First-principles data

Task: estimate the r2SCAN meta-GGA result for Sn2Ni2NbLa (Pmn21, no. 31).
Answer: distance between the nearest niobium and nickel atoms 2.39 Å, distance between the nearest nickel and tin atoms 2.54 Å and distance between the nearest lanthanum and nickel atoms 2.84 Å

Q: What does r2SCAN meta-GGA give for Cu2MgSiSeTe3 (Cm, no. 8)?
A: The formation energy from the elements is -0.40 eV per atom.

Task: estimate the r2SCAN+rVV10 result for a (001)-oriented Ca2Sb surface (I4/mmm, no. 139) (Ca termination above Sb).
Answer: average surface stress (fxx + fyy)/2 (positive in tension) 0.9 N/m

Q: What does HSE06 hybrid DFT give for a P–Ti defect pair (P_Si–Ti_Hf) in hafnon (HfSiO4)?
A: The metastable (3−/4−) transition level above the valence band is 7.09 eV and the metastable (3−/4−) transition level below the conduction band is 0.15 eV.

Task: estimate the r2SCAN meta-GGA result for PdTi2C (Cmcm, no. 63).
Answer: unscreened plasma energy of the conduction electrons 2.96 eV, lowest unscreened intraband plasma energy over electric-field directions 2.41 eV, lowest bulk plasmon energy 11.99 eV, αs (opaque sample) 45 %, daylight transmission at 10 nm thickness 25 % and hyperbolic window width 0.00 eV

Task: estimate the r2SCAN + SOC result for C7H5ClO3 (P21/c, no. 14).
Answer: hole-band spin splitting 0.00 meV, α (VB spin splitting) 0.00 eV Å, SOC-induced conduction-band spin splitting 0.00 meV and CB spin-splitting coefficient α 0.00 eV Å

Task: estimate the r2SCAN meta-GGA result for Ir3Sc2Y (P4/mmm, no. 123) (remark: metallic, and in good metals electrons carry most of the heat).
Answer: K/G 2.59, longitudinal sound velocity 4.58 km/s, vt 2.31 km/s, average acoustic velocity 2.59 km/s, Debye characteristic temperature 296 K and minimum lattice thermal conductivity κ_min 0.76 W/m·K

Q: What does r2SCAN meta-GGA give for a (010)-oriented NiCaSi2 surface (Cmcm, no. 63) (Ni termination above 2 Si)?
A: The workfunction is 4.60 eV.

Task: estimate the r2SCAN meta-GGA result for Mo3ThCdO12 (P63/m, no. 176).
Answer: energy above the hull (EAH) 0.0 meV per atom, E_coh per atom 5.85 eV per atom, density ρ 5.14 g/cm³ and formation energy with SOC -2.433 eV per atom

Q: What does r2SCAN meta-GGA give for V3AsN (Cmcm)?
A: The mean net atomic charge of V from Bader analysis is 1.07 e, the mean net atomic charge of As from Bader analysis is -1.47 e and the mean net atomic charge of N from Bader analysis is -1.75 e.

Task: estimate the r2SCAN+rVV10 result for In2BaTe2Se2 (Cccm, no. 66).
Answer: modulus of rigidity 15.8 GPa, tensile modulus 39.7 GPa, Poisson ratio (ν) 0.26, density ρ 5.33 g/cm³, bulk modulus under hydrostatic loading 26.6 GPa and A^U 0.32

Task: estimate the r2SCAN+rVV10 with HSE06 band edges result for Si incorporated on the Al sublattice (Si_Al) in AlYBa2Se5 (P-1, no. 2) (Δμ at the growth limit of lowest defect ΔHf).
Answer: defect formation energy with EF halfway between the VBM and CBM 0.19 eV

Task: estimate the r2SCAN meta-GGA result for Pt5SrSi2 (Immm, no. 71).
Answer: volume-normalised absorption cross-section of a small spherical particle in water over 400–700 nm 18 μm²/μm³ and volume-normalised absorption cross-section of a small spherical particle in water over 700–1350 nm 5.0 μm²/μm³

Task: estimate the r2SCAN meta-GGA result for Sr3Si2B6O16 (P-1, no. 2) (absolute temperature 300 K).
Answer: phonon thermal conductivity 4.8 W/m·K, lattice thermal conductivity κl in the absence of isotopic disorder 4.8 W/m·K, lattice thermal conductivity κL for 100 nm grains 3.5 W/m·K, phononic thermal diffusivity 2.1 mm²/s, heat capacity at constant volume (Cv) 2.26 MJ/(m³ K) and heat-capacity-weighted anharmonic phonon linewidth as a percentage of frequency 1.3

Task: estimate the r2SCAN meta-GGA result for Ga7NiSr2 (P-4m2, no. 115).
Answer: PDOS(EF) of strontium 4d orbitals per eV per atom of Sr 0.31, PDOS(EF) of nickel 3d orbitals per eV per atom of Ni 0.67, PDOS(EF) of gallium 4s orbitals per eV per atom of Ga 0.051 and PDOS(EF) of gallium 4p orbitals per eV per atom of Ga 0.25

Task: estimate the r2SCAN meta-GGA result for PtCa2YBa (P4/mmm, no. 123).
Answer: formation energy from the elements -0.49 eV per atom